monoclinic In2NpBr4F2 (space group C2/m, #12) / r²SCAN+rVV10 / mean Bader basin volume V_Bader of In: 30.5 Å^3 / mean Bader basin volume V_Bader of Np: 18.5 Å^3 / mean Bader basin volume V_Bader of Br: 35.5 Å^3 / mean Bader basin volume V_Bader of F: 16.4 Å^3
Al6Ge5 (space group R-3c) / r²SCAN+rVV10 / magnetization M: 0.00 Bohr magnetons per atom
tetragonal NbCuSi (space group P4/nmm, #129) / r2SCAN / B0: 195 GPa
Pd3Ag4Au4 (space group Amm2) / r2SCAN / formation energy from the elements: -0.04 eV/atom
monoclinic CaCu2V2O8 (space group P2_1/c, #14) / r²SCAN+U / V/N: 13.0 Å3/atom
orthorhombic Y3TaO7(010)/c-BN(110) interface / r²SCAN+rVV10 with HSE06 band edges / VBM of the film relative to the substrate: 0.403 eV / CBM of the film relative to the substrate: -0.324 eV
monoclinic MgCdZnHgSe4 (space group Pm, #6), 2 + 2 superlattice / r2SCAN / V/N: 26.7 Å3/atom
tetragonal Sc2MnRh5B2 (space group P4/mbm, #127) / r2SCAN / magnetization M: 0.42 Bohr magnetons per atom
orthorhombic C2H6Cd3I6N2O2 (space group Pnnm, #58) / r²SCAN+rVV10 / formation energy from the elements: -0.63 eV/atom
trigonal Ti6O(0001)/zinc-blende AlSb(111)A junction, fit 2 / r²SCAN+rVV10 / minimum interfacial distance: 2.66 Å / interfacial dipole shift: 0.873 eV
tetragonal La2Ir3ZnGe4 (space group P-4m2, #115) / r2SCAN / unscreened Drude plasma energy: 3.83 eV / smallest principal value of unscreened ħω_p: 2.05 eV / energy of the lowest plasmon mode: 15.73 eV / quasi-static Q_LSPR (−ε1/ε2) at 633 nm: 0.19 / percentage of solar radiation absorbed by an opaque slab: 43 % / T_vis of a 10 nm film: 36 %
orthorhombic MgMn3Pd4 (space group Fmmm, #69) / r2SCAN (remark: metallic, and in good metals electrons carry most of the heat) / ratio of bulk modulus to shear modulus: 2.15 / vl: 5.00 km/s / transverse sound velocity: 2.68 km/s / vm: 3.00 km/s / Debye temperature (ΘD): 362 K / theoretical minimum κL: 0.95 W/m·K
cubic Ba6HfO8 (space group Fm-3m, #225) / HSE06 / calculated widest band gap in the vicinity of the Fermi level: 3.728 eV / calculated energy gap between occupied and unoccupied states: 3.728 eV
orthorhombic K2FeC4O4 (space group Fddd, #70) / r2SCAN / 2p-projected electron count per O site in the occupied bands: 4.6 / occupied O 2p band centre relative to the VBM: -6.20 eV
tetragonal ZrPtPd2 (space group P4/mmm, #123) / PBEsol / B0: 214 GPa
tetragonal Mg3VS4 (space group P4/mmm, #123) / r²SCAN+rVV10 / D_calc: 3.06 g/cm³ / decomposition energy ΔEd (compound minus competing phases): 38 meV per atom / cohesive energy per atom: 4.41 eV/atom
cubic CaLa3Co (space group Pm-3m, #221) / r2SCAN / reflectance at 450 nm: 54 % / reflectance at 550 nm: 58 % / reflectance at 633 nm: 50 % / reflectance at 650 nm: 50 %
tetragonal Tl6SBr4 (space group P4/mnc, #128) / r²SCAN+rVV10 / average Tl vibrational frequency ωav: 46 cm⁻¹ / average S vibrational frequency ωav: 181 cm⁻¹ / average Br vibrational frequency ωav: 75 cm⁻¹
trigonal LaScNi2Sn2 (space group P-3m1, #164), at 1 GPa / PET-OMAD-S (machine-learned potential) (remark: without LO-TO splitting) / ω_max(Γ): 224 cm⁻¹
monoclinic Na2CeSc2Se6 (space group C2/m, #12) / r²SCAN+rVV10 / energy above the hull (EAH): 55 meV per atom / cohesive energy per atom: 4.65 eV/atom / D_calc: 4.42 g/cm³
tetragonal Sc2MgPd4Al (space group P4/mmm, #123) / r2SCAN / average Sc Bader charge: 1.64 e / average Mg Bader charge: 1.56 e / average Pd Bader charge: -1.53 e / average Al Bader charge: 1.29 e
monoclinic HfV2Pd8 (space group C2/m, #12) / r2SCAN / calculated E_gap: 0.00 eV
cubic Y4Ir7Ge6 (space group Im-3m, #229) / r2SCAN / stiffness coefficient c11: 294 GPa / stiffness coefficient c12: 109 GPa / stiffness coefficient c44: 113 GPa
NaCdP (space group P63/mmc), (10-12) surface / r2SCAN (remark: perhaps lowered by a distortion) / surface formation energy: 0.41 J/m²